Simulation summary

r²SCAN+U+rVV10 run on Tl2CrUCl8 (P-1) finished: electric field gradient V_zz at Tl = -6.29 ×10²¹ V/m², η of the EFG at Tl = 0.96, electric field gradient V_zz at Cr = -3.21 ×10²¹ V/m², η of the EFG at Cr = 0.82, magnitude of the Cr quadrupole coupling constant = 11.7 MHz, highest zero-field quadrupole resonance frequency of the Cr nuclei = 6.45 MHz
r2SCAN run on BrCuO4Tc (P-1, no. 2) finished: formation energy per atom = -1.1 eV atom⁻¹
r²SCAN+U run on CoMgO4Si (Pnma, no. 62) finished: hull distance = 13 meV/atom, density = 3.97 g/cm3
r²SCAN+U+rVV10 run on Br8CaCsMn2 (P-3, no. 147) finished: net magnetic moment μ = 0.8 μ_B/atom
r2SCAN run on CAS2 (P-3c1, no. 165) finished: Fröhlich coupling constant α for electrons = 2.32, E_b (electron polaron) = 171 meV, e⁻ polaron eff. mass = 0.75 m_0, Fröhlich coupling constant α for holes = 5.78, average LO phonon energy = 71 meV
r²SCAN with HSE06 band edges run on IGZO (R3m, no. 160), Pb_Ga (remark: further charges may be stable) finished: number of unpaired spins in charge state +1 = 0.00, number of unpaired spins in charge state 0 = 1
Boltzmann equation in r²SCAN+U run on YMoO3 (Pnma) (remark: without scattering by spins) finished: lattice thermal conductivity anisotropy κ_max/κ_min at 300 K (r2SCAN+U, BTE) = 1.22, minimum over directions of the lattice thermal conductivity κ_l at 300 K from Boltzmann transport using r2SCAN with a Hubbard U correction = 1.71 W m⁻¹ K⁻¹, directionally averaged κ_L at 300 K (BTE, r2SCAN+U) = 1.95 W m⁻¹ K⁻¹, orientationally averaged lattice contribution to the thermal conductivity for a crystallite size of 50 nm at 300 K (DFT+U, r2SCAN functional) = 1.7 W m⁻¹ K⁻¹
PBEsol run on Mo2S2SeTe, P_S (site 1 of 2) in a sheet, site fraction 1/12 finished: computed maximum gap around the Fermi energy = 1.272 eV, computed E_LUMO − E_HOMO = 0.000 eV
r2SCAN run on CaNiSb2 (P4/nmm, no. 129) finished: formation energy per atom = -0.6 eV atom⁻¹
r2SCAN run on monoclinic dirubidium molybdate finished: formation energy per atom = -2.3 eV atom⁻¹; vs observed: formation enthalpy -1493.7 kJ/mol
r²SCAN with HSE06 band edges run on BaN2O2Si2 (Pbcn, no. 60), N_Si finished: emission linewidth at 300 K for hole capture by the -2 charge state = 0.82 eV
r2SCAN run on Ag5Mg (Cmmm, no. 65) finished: unscreened intraband plasma energy = 8.47 eV, minimum Drude plasma frequency over polarization directions = 8.37 eV, lowest volume plasmon energy E_p = 7.25 eV, plasmonic quality factor −ε_1/ε_2 at 633 nm = 8.4, total solar absorptance of an opaque surface = 10 %, luminous transmittance T_lum for a 10 nm thin film = 56 %